Calculated properties

Crystal  Space group  Case  Theory  Remark  Result
Cr2N (dichromium nitride)  P-31m  double counting: fixed, bands: r2scan, kelvin: 600  r²SCAN+DMFT at 600 K with a fixed double counting  -  proportion of states on the magnetic ions at the poorer edge of the DMFT band gap, defined as 0 if the gap is absent or set by a broad band 0.00 %
Ca2GeSe3  Immm  holes  r²SCAN+SOC  -  S at carrier concentration 1e+18 cm⁻³ and T = 300 K 641 μV/K; S at carrier concentration 1e+19 cm⁻³ and T = 300 K 443 μV/K; S at carrier concentration 1e+20 cm⁻³ and T = 300 K 250 μV/K; S at carrier concentration 1e+21 cm⁻³ and T = 300 K 65 μV/K
Pt4Fe4Ga  I4/mmm  -  GGA-PBEsol  -  magnetization M 1.30 μ_B/atom
AlSe (aluminum monoselenide)  P63/mmc  electron carriers  HSE06+SOC  -  S at carrier concentration 1e+18 cm⁻³ and T = 600 K -607 μV/K; S at carrier concentration 1e+19 cm⁻³ and T = 600 K -409 μV/K; S at carrier concentration 1e+20 cm⁻³ and T = 600 K -220 μV/K; S at carrier concentration 1e+21 cm⁻³ and T = 600 K -74 μV/K
ordered Hg0.25Cd0.75S  Pmn21  -  r²SCAN+rVV10 and r²SCAN  -  Fröhlich coupling constant α for electrons 0.547; electron polaron stabilization energy 17 meV; polaron-renormalized electron effective mass 0.14 mₑ; hole Fröhlich parameter αh 1.37; Eb (hole polaron) 43 meV; polaronic hole mass 1.2 mₑ
Pd2InSe3(0001) surface  P-3m1  -  r²SCAN  -  work function φ 4.74 eV
C6H8O6U  P-1  -  r²SCAN+rVV10  -  effective mass of holes at an angle of 26° to [1−11] 17 mₑ; effective mass of holes at an angle of 11° to [110] 19 mₑ; effective mass of holes at an angle of 19° to [1−1−1] 35 mₑ
Na2LiCrH6  Fm-3m  -  r²SCAN  -  Cr 3d orbital occupancy per atom 4.9; DOS-weighted average of E − E_VBM over occupied Cr 3d states -0.65 eV; H 1s orbital occupancy per atom 1.4; DOS-weighted average of E − E_VBM over occupied H 1s states -1.86 eV
Tl3Er2YS6  C2/m  -  r²SCAN+rVV10  4f levels left out  computed band gap 1.63 eV
Sc2ZrCu3  Cmmm  -  r²SCAN  -  mean Sc Bader volume 11.6 Å3; mean Zr Bader volume 15.9 Å3; mean Cu Bader volume 21.2 Å3
Tl2HgNpBr6  R3  -  HSE  -  computed band gap 2.20 eV
Y3CuGeS7  P63  vacancy on the Ge sublattice (V_Ge), at the chemical potential limit most favorable to the defect  r²SCAN with HSE06 band edges  further charges may be stable  energy of defect formation with the Fermi level at the gap centre 2.27 eV
Ti3Nb3Si4  Amm2  -  GGA-PBEsol  without LO-TO splitting  highest phonon wavenumber at q = 0 (without LO–TO splitting) 476 1/cm
Ac2Lu2TeS5  Amm2  -  r²SCAN+D3(BJ)-ATM  -  volume 26.1 Å^3/atom
Ca3Pd3Al8  C2/m  -  r²SCAN  -  heat of formation -0.59 eV atom⁻¹
ordered InAs0.2Sb0.8  R3m  -  PET-MAD-S 1.6 (machine-learned potential)  -  heat of formation -0.25 eV atom⁻¹